Simulation summary

lithium aluminum tin sulfide (LiAlSnS4) (#82) | r2SCAN | maximum eigenvalue of the hole effective-mass tensor: 3.43 m_0 | vertical energy spacing from the valence band edge to the next band below: 0.44 eV | minimum vertical separation between the two lowest conduction bands near the CBM: 0.91 eV | minimum splitting between the top two valence bands near the VBM: 0.17 eV | energy separation between the CBM and the opposite-spin conduction band edge: 0.00 eV | magnitude of the exchange splitting of the valence band edge: 0.00 eV
potassium yttrium telluride (KYTe2) (#166) | r2SCAN+rVV10 | maximum eigenvalue of the hole effective-mass tensor: 2.28 m_0 | vertical energy spacing from the valence band edge to the next band below: 0.00 eV | smallest splitting between the lowest and next conduction bands near the conduction band minimum: 1.86 eV | minimum splitting between the top two valence bands near the VBM: 0.00 eV
MnSbTe2Br (P3m1) | r2SCAN+rVV10 | maximum eigenvalue of the hole effective-mass tensor: 15.63 m_0 | vertical energy spacing from the valence band edge to the next band below: 0.38 eV | smallest splitting between the lowest and next conduction bands near the conduction band minimum: 0.19 eV | minimum splitting between the top two valence bands near the VBM: 0.21 eV
InGeSbO6 (#149) | r2SCAN | maximum eigenvalue of the hole effective-mass tensor: 17.64 m_0 | vertical energy spacing from the valence band edge to the next band below: 0.55 eV | minimum vertical separation between the two lowest conduction bands near the CBM: 4.38 eV | minimum splitting between the top two valence bands near the VBM: 0.02 eV
scrutinyite-type SnO2 | r2SCAN | maximum eigenvalue of the hole effective-mass tensor: 11.97 m_0 | vertical energy spacing from the valence band edge to the next band below: 0.13 eV | smallest splitting between the lowest and next conduction bands near the conduction band minimum: 4.73 eV | minimum splitting between the top two valence bands near the VBM: 0.00 eV
RaCd2As2 (P-3m1) | r2SCAN+rVV10 | maximum eigenvalue of the hole effective-mass tensor: 1.01 m_0 | vertical energy spacing from the valence band edge to the next band below: 0.16 eV | smallest splitting between the lowest and next conduction bands near the conduction band minimum: 0.12 eV | minimum splitting between the top two valence bands near the VBM: 0.06 eV | heavier-carrier mean m*: 0.25 m_0 | electron–hole directional contrast: 8.7
rubidium copper tin telluride (Rb2Cu2SnTe4) (#42) | r2SCAN | maximum eigenvalue of the hole effective-mass tensor: 2.304 m_0 | vertical energy spacing from the valence band edge to the next band below: 0.55 eV | N_v*K* (electrons): 0.9
SrCaGaSbO6 (R3) | r2SCAN | maximum eigenvalue of the hole effective-mass tensor: 2.00 m_0 | vertical energy spacing from the valence band edge to the next band below: 0.76 eV | smallest splitting between the lowest and next conduction bands near the conduction band minimum: 3.63 eV | minimum splitting between the top two valence bands near the VBM: 0.33 eV
Ca2Sn (Pnma) | r2SCAN+rVV10 | maximum eigenvalue of the hole effective-mass tensor: 1.23 m_0 | vertical energy spacing from the valence band edge to the next band below: 0.84 eV | smallest splitting between the lowest and next conduction bands near the conduction band minimum: 0.00 eV | minimum splitting between the top two valence bands near the VBM: 0.71 eV | heavier-carrier mean m*: 0.35 m_0 | electron–hole directional contrast: 35.1
strontium lead sulfide (Sr3PbS4) (#221) | r2SCAN | maximum eigenvalue of the hole effective-mass tensor: 0.21 m_0 | vertical energy spacing from the valence band edge to the next band below: 1.43 eV | smallest splitting between the lowest and next conduction bands near the conduction band minimum: 0.00 eV | minimum splitting between the top two valence bands near the VBM: 1.32 eV | energy separation between the CBM and the opposite-spin conduction band edge: 0.00 eV | magnitude of the exchange splitting of the valence band edge: 0.00 eV
manganese chloride (MnCl3) (#9) | r2SCAN+rVV10 | maximum eigenvalue of the hole effective-mass tensor: 13.2 m_0 | vertical energy spacing from the valence band edge to the next band below: 0.69 eV | smallest splitting between the lowest and next conduction bands near the conduction band minimum: 0.00 eV | minimum splitting between the top two valence bands near the VBM: 0.48 eV
barium strontium copper oxide (BaSrCu4O4) (#119) | r2SCAN | maximum eigenvalue of the hole effective-mass tensor: 8.43 m_0 | vertical energy spacing from the valence band edge to the next band below: 0.09 eV | smallest splitting between the lowest and next conduction bands near the conduction band minimum: 0.23 eV | minimum splitting between the top two valence bands near the VBM: 0.00 eV
scheelite-type CaMoO4 | r2SCAN | maximum eigenvalue of the hole effective-mass tensor: 16.63 m_0 | vertical energy spacing from the valence band edge to the next band below: 0.00 eV | smallest splitting between the lowest and next conduction bands near the conduction band minimum: 0.22 eV | minimum splitting between the top two valence bands near the VBM: 0.00 eV
bismuth iridium telluride (BiIrTe) (#146) | r2SCAN | maximum eigenvalue of the hole effective-mass tensor: 0.33 m_0 | vertical energy spacing from the valence band edge to the next band below: 0.66 eV | smallest splitting between the lowest and next conduction bands near the conduction band minimum: 0.00 eV | minimum splitting between the top two valence bands near the VBM: 0.34 eV | electron Fermi surface complexity factor (r2SCAN): 4.5
silver rhenium oxide (AgReO4) (#88) | r2SCAN | maximum eigenvalue of the hole effective-mass tensor: 49.26 m_0 | vertical energy spacing from the valence band edge to the next band below: 0.20 eV | smallest splitting between the lowest and next conduction bands near the conduction band minimum: 0.16 eV | minimum splitting between the top two valence bands near the VBM: 0.00 eV | heavier-carrier mean m*: 3.65 m_0 | mean effective mass ratio max(m_e*, m_h*)/min(m_e*, m_h*): 2.91
indium chloride (InCl) (#225) | r2SCAN | maximum eigenvalue of the hole effective-mass tensor: 0.36 m_0 | vertical energy spacing from the valence band edge to the next band below: 3.00 eV | smallest splitting between the lowest and next conduction bands near the conduction band minimum: 2.34 eV | minimum splitting between the top two valence bands near the VBM: 2.98 eV | electron DOS effective mass m*_de (limited, r2SCAN): 0.80 m_0
Tl2MgHfS4 (I-42m) | r2SCAN+rVV10 | maximum eigenvalue of the hole effective-mass tensor: 1.09 m_0 | vertical energy spacing from the valence band edge to the next band below: 0.80 eV | smallest splitting between the lowest and next conduction bands near the conduction band minimum: 1.12 eV | minimum splitting between the top two valence bands near the VBM: 0.50 eV
AgFeSe2 (P-4m2) | r2SCAN+rVV10 (remark: or more) | maximum eigenvalue of the hole effective-mass tensor: 50 m_0
Zn2P2S6 (#12) | r2SCAN+rVV10 | maximum eigenvalue of the hole effective-mass tensor: 5.71 m_0 | vertical energy spacing from the valence band edge to the next band below: 0.74 eV | minimum vertical separation between the two lowest conduction bands near the CBM: 1.14 eV | minimum splitting between the top two valence bands near the VBM: 0.40 eV
lakargiite (CaZrO3) | r2SCAN | maximum eigenvalue of the hole effective-mass tensor: 6.11 m_0 | vertical energy spacing from the valence band edge to the next band below: 0.07 eV | smallest splitting between the lowest and next conduction bands near the conduction band minimum: 0.08 eV | minimum splitting between the top two valence bands near the VBM: 0.00 eV | energy separation between the CBM and the opposite-spin conduction band edge: 0.00 eV | magnitude of the exchange splitting of the valence band edge: 0.00 eV
CdZnSi2Sb4 (I-4) | r2SCAN+rVV10 | maximum eigenvalue of the hole effective-mass tensor: 0.33 m_0 | vertical energy spacing from the valence band edge to the next band below: 0.08 eV | smallest splitting between the lowest and next conduction bands near the conduction band minimum: 0.33 eV | minimum splitting between the top two valence bands near the VBM: 0.02 eV | energy separation between the CBM and the opposite-spin conduction band edge: 0.00 eV | magnitude of the exchange splitting of the valence band edge: 0.00 eV
MoSBr (#216) | r2SCAN+rVV10 | maximum eigenvalue of the hole effective-mass tensor: 12.809 m_0 | vertical energy spacing from the valence band edge to the next band below: 0.00 eV | limited DOS effective mass of electrons: 1.58 m_0
double perovskite Cs2BiInBr6 (Fm-3m) | r2SCAN+rVV10 | maximum eigenvalue of the hole effective-mass tensor: 0.06 m_0 | vertical energy spacing from the valence band edge to the next band below: 3.00 eV | smallest splitting between the lowest and next conduction bands near the conduction band minimum: 0.00 eV | minimum splitting between the top two valence bands near the VBM: 2.95 eV | heavier-carrier mean m*: 0.29 m_0
lithium rhenium oxide (LiReO4) (#113) | r2SCAN | maximum eigenvalue of the hole effective-mass tensor: 2.96 m_0 | vertical energy spacing from the valence band edge to the next band below: 0.56 eV | smallest splitting between the lowest and next conduction bands near the conduction band minimum: 0.00 eV | minimum splitting between the top two valence bands near the VBM: 0.45 eV | energy separation between the CBM and the opposite-spin conduction band edge: 0.00 eV | magnitude of the exchange splitting of the valence band edge: 0.00 eV